Simulation summary

At the r²SCAN+SOC level, Mg2Sc2Au2AgZn [P-4m2] shows a unit cell volume (Z = 1) of 144.9 Å³.
At the r2SCAN level, GaAlP2 [Cm] shows a unit cell volume of 163.0 Å³ and a number of formula units Z of 2.